crystal; symmetry; functional; result
Zr₃Bi₂Sb; Cmcm; DFT-PBEsol; "volume of the conventional unit cell 573.9 Å³; number of atoms in the cell 24"
AlSb (aluminium antimonide); -; DFT-PBEsol; "conventional cell volume 232.9 Å³; number of formula units Z 4"
RbK₃Se₄; C2; r2SCAN+rVV10; "unit cell volume 544.2 Å³; number of formula units Z 2; volume per atom 34.01 Å³"
Au2HgSiTe4; I-42m; DFT (r2SCAN); "volume of the unit cell (16 atoms) 495.3 Å³; volume per atom 30.96 Å³"
KCu₃Se₂; P3̄m1; DFT (r2SCAN); volume of the unit cell (Z = 1) 152.3 Å³
RbCrO₂; R3̄m; DFT-PBE; volume of the unit cell (hexagonal axes, 12 atoms) 159.0 Å³
Ba₂TiSe₃S; Immm; r2SCAN+rVV10; conventional cell volume (Z = 2) 386.3 Å³
LiYMg₇Zn₁₅N₁₆; P3m1; r2SCANh; cell volume (Z = 1) 436.8 Å³
Cs₂VOF₅; I4mm; DFT (r2SCAN); "volume of the unit cell (Z = 2) 362.8 Å³; volume per atom 20.15 Å³"
CdHgSeS; Cc; vdW-DF3-opt2; "unit cell volume 441.7 Å³; number of formula units Z 4"
PdNiSi₂; P2₁/m; DFT-PBEsol; "unit cell volume 105.9 Å³; number of atoms in the cell 8; volume per atom 13.23 Å³"
NbAu₂; I4/mmm; vdW-DF3-opt1; "conventional cell volume 103.6 Å³; number of formula units Z 2"